Calculated properties

monoclinic KPbHgCl5 in C2/c
functional: r2SCAN+rVV10
distance to the convex hull: 80 meV atom⁻¹
cohesive energy of the solid: 2.80 eV/atom
crystallographic density Dx: 4.09 g/cc
SOC-corrected formation energy: -1.340 eV/atom

tetragonal Ba3CaZn2 in P4mm
functional: r2SCAN
G: 10.2 GPa
E: 25.3 GPa
Poisson's ratio σ: 0.24
crystallographic density Dx: 4.02 g/cc
inverse volume compressibility: 16.0 GPa
universal anisotropy factor AU: 0.21

orthorhombic perovskite barium zirconium trisulfide
functional: rev-vdW-DF2
formation energy per atom: -1.97 eV/atom

orthorhombic Sc4O in Cmce, (001) face, top layer a half layer of O, then Sc
functional: r2SCAN
E_surf: 1.36 J m⁻²

orthorhombic Cs5OCl2F in Cmc2_1
functional: r2SCAN+rVV10 shifted to the HSE06 gap
refractive index na at 589 nm: 1.71
real part of the refractive index for E ∥ b at 589 nm: 1.73
refractive index n in the crystallographic c direction at λ = 589 nm: 1.70

Mg4IrCu2 in R-3m
functional: r2SCAN
density of states at the Fermi energy including spin-orbit interaction: 0.42 per eV per atom
cohesive energy with SOC: 3.15 eV/atom

Co2PtTiGe in Amm2, at 6 GPa
functional: MS-PBEl
DOS near EF (about ±0.4 eV): 0.625 states/eV per atom
highest spin moment of any atom: 1.357 μ_B

tetragonal KCaSb in P4/nmm
functional: rVV10
cell volume per atom: 38.6 Å³ per atom

monoclinic C16H10CrO6S in P2_1/m
functional: r2SCAN+SOC
energy separation of the spin-split valence bands: 0.00 meV
spin-splitting parameter α of the valence band: 0.00 eV Å
spin-splitting energy ΔE (CB): 0.00 meV
spin-splitting strength α in the conduction band: 0.00 eV Å

orthorhombic CeIrAl in Pnma
functional: r2SCAN
⟨q_Bader⟩(Ce): 1.38 e
⟨q_Bader⟩(Ir): -2.87 e
⟨q_Bader⟩(Al): 1.50 e

orthorhombic Sc5MgRu6 in Immm
functional: r2SCAN
absorption cross section per unit volume of a small sphere in water from 400 to 700 nm: 20 μm²/μm³
absorption cross section per unit volume of a small sphere in water from 700 to 1350 nm: 4.5 μm²/μm³

C15 ZrCo2, structure from r2SCAN relaxation
functional: RPA
energy of cohesion: 5.01 eV/atom

orthorhombic Cs2HfI3Cl3 in Fmm2
functional: GW (G0W0@HSE06)
computed minimum direct band gap: 4.859 eV

trigonal barium magnesium tantalum oxide in P-3m1
functional: r2SCANh
remark: without LO-TO splitting
maximum zone-center phonon frequency (no LO-TO splitting): 826 cm⁻¹

triclinic Mn8O21 in P-1
functional: r2SCAN+U
distance to the convex hull: 421 meV atom⁻¹
crystallographic density Dx: 3.40 g/cc

orthorhombic Ba2InAlTe5 in Cmc2_1, temperature: 300 K
functional: r2SCAN+rVV10
κL ∥ a (within one 100 nm grain): 1.1 W/(m K)
κL along b in a single 100 nm grain: 0.33 W/(m K)
lattice thermal conductivity along the c axis within a single 100 nm grain: 0.47 W/(m K)